We ran r²SCAN+rVV10 with HSE06 band edges on a mercury-on-tellurium antisite defect in HgTe in P3₂21, No. 154 (growth conditions giving the lowest defect formation energy) and found that its defect formation enthalpy with the Fermi energy at midgap is 0.81 eV.

When TaRu₃ in I4/mmm, No. 139 is calculated with DFT (r2SCAN), the closest Ta–Ru contact distance is 2.69 Å and the dNN(Ru–Ru) is 2.71 Å.

When GaAlSb₂ in I4̄2d, No. 122 is calculated with PET-MAD-S 1.6 (machine-learned potential), the ΔEf is -0.24 eV atom⁻¹.

When the 119Sn Mössbauer spectrum of Ba2Ni4InSn in P-3m1 is calculated with DFT (r2SCAN), the δIS (Sn, rel. to CaSnO₃ or SnO₂) is 1.56 mm/s, the QS(Sn) is -1.59 mm/s, the EFG tensor eigenvalue Vzz for Sn is 19.2 ×10²¹ V/m² and the asymmetry parameter of the electric field gradient at Sn is 0.00.